DFT results

P-type conduction in tungsten dinitride (WN2) in No. 227 was studied in HSE06 with spin–orbit coupling, where its thermopower S with 1e+18 carriers/cm³ at 900 K equals 721 μV K⁻¹, its thermopower S with 1e+19 carriers/cm³ at 900 K equals 525 μV K⁻¹, its thermopower S with 1e+20 carriers/cm³ at 900 K equals 327 μV K⁻¹ and its thermopower S with 1e+21 carriers/cm³ at 900 K equals 132 μV K⁻¹.